ScLi4Sn (space group F-43m)
functional: r²SCAN-L
volume: 17.8 Å^3/atom

Ga2Al2BAs5 (space group R3m), -1.2% uniaxial strain along [0001]
functional: SevenNet-0 (machine-learned potential)
volume: 21.3 Å^3/atom